DFT results

r²SCAN predicts that rock-salt MgO (+1.5% shear deformation between [001] and [110]) has a minimum optical phonon frequency ω_min at the Γ point (imaginary modes negative) of 398.1 cm-1. r²SCAN predicts that Mg₂Zn₂SeTe₃ in R3m, No. 160 (uniaxial [112̄0] strain of +2%) has a minimum optical phonon frequency ω_min at the Γ point (imaginary modes negative) of 31.91 cm-1. GGA-PBEsol gives SnPb₄Se₅ in C2/m, No. 12 a minimum optical phonon frequency ω_min at the Γ point (imaginary modes negative) of 41.59 cm-1. r²SCAN gives SbSeO in I4/mmm, No. 139 a minimum optical phonon frequency ω_min at the Γ point (imaginary modes negative) of -113.6 cm-1. optPBE-vdW gives GaAg₃ in Pm3̄m, No. 221 a minimum optical phonon frequency ω_min at the Γ point (imaginary modes negative) of 75.81 cm-1. r²SCAN gives Hg₅SeTe₄ in I4̄m2, No. 119 a minimum optical phonon frequency ω_min at the Γ point (imaginary modes negative) of 13.80 cm-1. MACE-MPA-0 (machine-learned potential) predicts that TiCrNb2C4 in C2/m has a minimum optical phonon frequency ω_min at the Γ point (imaginary modes negative) of 46.91 cm-1. HSE predicts that NiCoLaAs₂ in I4̄m2, No. 119 (uniaxial [001] strain of -2%) (remark: doubtful) has a minimum optical phonon frequency ω_min at the Γ point (imaginary modes negative) of 89.01 cm-1. r²SCAN gives AlIn₃AsP₃ in Pmm2, No. 25 a minimum optical phonon frequency ω_min at the Γ point (imaginary modes negative) of 65.06 cm-1. r²SCAN predicts that CdSiPBi in I2₁2₁2₁, No. 24 (uniaxial [010] strain of +2.4%) has a minimum optical phonon frequency ω_min at the Γ point (imaginary modes negative) of 38.60 cm-1. r²SCAN gives GaInTe₂ in I4/mcm, No. 140 (-1.5% strain along the [100] axis, no transverse cell relaxation) (remark: doubtful: differences from other cells or methods may come from unequal k-meshes, smearings or other settings) a minimum optical phonon frequency ω_min at the Γ point (imaginary modes negative) of -35.98 cm-1. MACE-MPA-0 (machine-learned potential) gives TiZrZn2 in Fm-3m a minimum optical phonon frequency ω_min at the Γ point (imaginary modes negative) of 129.8 cm-1. GGA-PBEsol gives cadmoselite (CdSe) (+3.38% shear deformation between [11̄00] and [0001]) a minimum optical phonon frequency ω_min at the Γ point (imaginary modes negative) of 32.96 cm-1, a lattice contribution to the thermal conductivity normal to the c axis at 300 K of 6.906 W/m·K and a κL,c(300 K) of 7.349 W/m·K. Experiment gives unstrained CdSe (hexagonal, point group 6mm, P63mc) a thermal conductivity of 6.2 W/(m K) (single crystal, in the basal plane, 293 K) and a thermal conductivity of 6.9 W/(m K) (single crystal, along c, 293 K). r²SCAN gives Au₂TiHf in P4mm, No. 99 a minimum optical phonon frequency ω_min at the Γ point (imaginary modes negative) of 96.25 cm-1. DFT-LDA predicts that SnNi₂Zr₂ in Cmmm, No. 65 ((010) plane strained biaxially by +1.5%) has a minimum optical phonon frequency ω_min at the Γ point (imaginary modes negative) of 88.22 cm-1. MACE-MPA-0 (machine-learned potential) gives Al₃Co₄Ge in P4/mmm, No. 123 ((001) plane strained biaxially by -3%) a minimum optical phonon frequency ω_min at the Γ point (imaginary modes negative) of 112.9 cm-1. SevenNet-0 (machine-learned potential) predicts that ScBaB₂O₆ in R3̄, No. 148 has a minimum optical phonon frequency ω_min at the Γ point (imaginary modes negative) of 61.34 cm-1. GGA-PBEsol gives Ta3NbC2N2 in Pmm2 a minimum optical phonon frequency ω_min at the Γ point (imaginary modes negative) of 98.25 cm-1, an EPC constant λ of 0.690 and an electronic mean free path at T = 300 K of 3.001 nm. PET-MAD-S 1.6 (machine-learned potential) predicts that Cu₂ScY in P4/mmm, No. 123 has a minimum optical phonon frequency ω_min at the Γ point (imaginary modes negative) of 90.09 cm-1. GGA-PBEsol gives RbZn2AlS4 in I-42m a minimum optical phonon frequency ω_min at the Γ point (imaginary modes negative) of 56.83 cm-1, a one-third of the trace of the high-frequency dielectric tensor of 5.737 and a n∞ (orientational average) of 2.395. GGA-PBEsol gives PbHfSi₂O₈ in I4̄m2, No. 119 a minimum optical phonon frequency ω_min at the Γ point (imaginary modes negative) of 121.8 cm-1, a one-third of the trace of the high-frequency dielectric tensor of 4.702, an average lattice thermal conductivity at 300 K of 11.52 W/m·K, a lattice contribution to the thermal conductivity normal to the c axis at 300 K of 11.08 W/m·K, a κL,c(300 K) of 12.40 W/m·K and a mean phonon thermal conductivity κph at 300 K, excluding phonon-isotope scattering of 11.56 W/m·K. r²SCAN predicts that MgLa2Ga3 in P4/mmm has a minimum optical phonon frequency ω_min at the Γ point (imaginary modes negative) of 59.64 cm-1. r²SCAN predicts that RhCr₃ in Pm3̄m, No. 221 has a minimum optical phonon frequency ω_min at the Γ point (imaginary modes negative) of 159.6 cm-1. HSE gives Ir₂Na in Fd3̄m, No. 227 a minimum optical phonon frequency ω_min at the Γ point (imaginary modes negative) of -75.62 cm-1. PET-MAD-S 1.6 (machine-learned potential) predicts that Pb₄SSe₃ in R3̄m, No. 166 has a minimum optical phonon frequency ω_min at the Γ point (imaginary modes negative) of 33.33 cm-1. GGA-PBEsol gives LaLuAl2O6 in P4/mmm a minimum optical phonon frequency ω_min at the Γ point (imaginary modes negative) of -185.4 cm-1, a one-third of the trace of the high-frequency dielectric tensor of 4.796, a n∞ (orientational average) of 2.190 and a refractive index difference ne − no of 0.000. r2SCAN+rVV10 gives Hf₃Te₅Se in R3, No. 146 a minimum optical phonon frequency ω_min at the Γ point (imaginary modes negative) of 57.89 cm-1. GGA-PBEsol predicts that AlGa₄Sb₃As₂ in Imm2, No. 44 has a minimum optical phonon frequency ω_min at the Γ point (imaginary modes negative) of 47.54 cm-1. PET-OMAD-S (machine-learned potential) gives Zn2LaSi2 in P4/mmm a minimum optical phonon frequency ω_min at the Γ point (imaginary modes negative) of 53.15 cm-1. SevenNet-0+D3(BJ) (machine-learned potential) predicts that SrO₃ in Aea2, No. 41 has a minimum optical phonon frequency ω_min at the Γ point (imaginary modes negative) of 56.41 cm-1. SevenNet-0 (machine-learned potential) gives VB2 in R-3m (+0.8% uniaxial strain along [0001]) a minimum optical phonon frequency ω_min at the Γ point (imaginary modes negative) of 171.4 cm-1. r²SCAN predicts that Cd₂Mg₂SeTe₃ in Amm2, No. 38 has a minimum optical phonon frequency ω_min at the Γ point (imaginary modes negative) of 30.84 cm-1, a one-third of the trace of the high-frequency dielectric tensor of 5.896 and a n∞ (orientational average) of 2.428.